We ran BLYP on B2 MgY [Pm-3m, No. 221] and found that its unit cell volume is 56.08 Å³, its number of formula units Z is 1 and its volume per atom is 28.04 Å³.
When HfFe6Sn6 [P6/mmm] is calculated with r2SCAN meta-GGA, the volume of the conventional unit cell (13 atoms) is 221.5 Å³.